{"formula": "Co2F6Zn", "sg": "P-31m, No. 162", "xc": "r2SCAN+U", "ab-plane hole mass [m₀]": 15}
{"formula": "CuPd12Y4", "sg": "Im-3m, No. 229", "xc": "r²SCAN", "imaginary part of the interband dielectric function at 0.5 eV": 15, "imaginary part of the interband dielectric function at 0.75 eV": 9.1, "imaginary part of the interband dielectric function at 1 eV": 8.3, "imaginary part of the interband dielectric function at 1.25 eV": 13, "imaginary part of the interband dielectric function at 1.5 eV": 23, "imaginary part of the interband dielectric function at 2 eV": 24}